DFT results

Task: estimate the r2SCAN+rVV10 result for Ba6As2PO in P2_1/c, No. 14.
Answer: 3p orbital population per P atom (occupied states) 4.8, occupied P 3p band center relative to the Fermi level -1.89 eV, 2p orbital population per O atom (occupied states) 5.3 and occupied O 2p band center relative to the Fermi level -3.83 eV

Q: What does r2SCAN give for CrAu5 in Cm, No. 8?
A: The 3d orbital population per Cr atom (occupied states) is 5.0, the occupied Cr 3d band center relative to the Fermi level is -1.60 eV, the 5d orbital population per Au atom (occupied states) is 9.7 and the occupied Au 5d band center relative to the Fermi level is -4.43 eV.

Q: What does r2SCAN give for Ba4MgRe2O12 in R3m, No. 160?
A: The 5p orbital population per Ba atom (occupied states) is 5.9, the centre of gravity of the occupied Ba 5p states with respect to the top of the valence band is -10.62 eV, the 5d orbital population per Re atom (occupied states) is 3.8, the centre of gravity of the occupied Re 5d states with respect to the top of the valence band is -4.87 eV, the 2p orbital population per O atom (occupied states) is 5.0 and the centre of gravity of the occupied O 2p states with respect to the top of the valence band is -2.15 eV.

Q: What does r2SCAN give for Hf3ZrZn4 in P4/mmm, No. 123?
A: The 5d orbital population per Hf atom (occupied states) is 3.6, the occupied Hf 5d band center relative to the Fermi level is -1.99 eV, the 4d orbital population per Zr atom (occupied states) is 3.5, the occupied Zr 4d band center relative to the Fermi level is -1.72 eV, the 3d orbital population per Zn atom (occupied states) is 9.9 and the occupied Zn 3d band center relative to the Fermi level is -7.41 eV.

Task: estimate the r2SCAN+rVV10 result for Na2PaCl6 in P4_2/mnm, No. 136.
Answer: 6d orbital population per Pa atom (occupied states) 2.1, 5f orbital population per Pa atom (occupied states) 1.8, centre of gravity of the occupied Pa 5f states with respect to the top of the valence band -1.59 eV, 3p orbital population per Cl atom (occupied states) 5.4 and centre of gravity of the occupied Cl 3p states with respect to the top of the valence band -4.01 eV

Task: estimate the r2SCAN+U result for Cs2Cu2IrO6 in R-3m, No. 166.
Answer: 5p orbital population per Cs atom (occupied states) 5.9, occupied Cs 5p band center relative to the Fermi level -7.70 eV, 3d orbital population per Cu atom (occupied states) 9.4, occupied Cu 3d band center relative to the Fermi level -3.01 eV, 5d orbital population per Ir atom (occupied states) 6.0 and occupied Ir 5d band center relative to the Fermi level -5.30 eV

Task: estimate the r2SCAN+rVV10 result for C19H14FNO2 in P-1, No. 2.
Answer: 2p orbital population per N atom (occupied states) 3.3, centre of gravity of the occupied N 2p states with respect to the top of the valence band -6.24 eV, 2p orbital population per F atom (occupied states) 5.3 and centre of gravity of the occupied F 2p states with respect to the top of the valence band -6.17 eV

Task: estimate the r2SCAN result for Ag6SnBi in Pmm2.
Answer: 4d orbital population per Ag atom (occupied states) 9.9, occupied Ag 4d band center relative to the Fermi level -5.03 eV, 5s orbital population per Sn atom (occupied states) 1.7, occupied Sn 5s band center relative to the Fermi level -7.51 eV, 5p orbital population per Sn atom (occupied states) 3.2 and occupied Sn 5p band center relative to the Fermi level -3.24 eV